Calculated properties

| compound | space group | theory | result |
|---|---|---|---|
| CuGeAsTe | R3m | r²SCAN+rVV10 | magnetic moment 0.00 μB per formula unit |
| ThWB4 | Cmmm, no. 65 | r²SCAN+rVV10 | net magnetic moment 0.00 μB/formula unit |